Computed values

When hexagonal Ba$_2$SrI$_6$ [P-62m, #189] is calculated with r2SCAN+rVV10, the net moment is 0.00 μB/formula unit.
When tetragonal Re$_3$Mn$_3$In$_2$C$_2$ [P4mm, #99] is calculated with r2SCAN (remark: not the ground state), the net moment is 10.04 μB/formula unit.